[HSE] La substituting for Co at the CoSi2(110)/Si(110) interface, 1.59×10¹⁴ per cm² (remark: another sort of site lies lower; the contact is strongly strained; a lone dopant may differ; an idealized interface; the same calculation in r2SCAN failed its lab check): energy on the substitutional site in the first atomic layer of Si relative to the main interface site = -1.38 eV, substitutional site energy on the Co site at the interface, relative to the main interface site = 0.00 eV, energy change on moving the impurity from the main interface site to the Co site in the bulk of CoSi2 = 2.58 eV
[GGA-PBEsol] LaZnGaAl2 (space group Imm2): longitudinal wave velocity of the polycrystalline aggregate = 4.896 km s⁻¹, polycrystalline transverse sound velocity = 2.749 km s⁻¹, θD from elastic constants = 337.1 K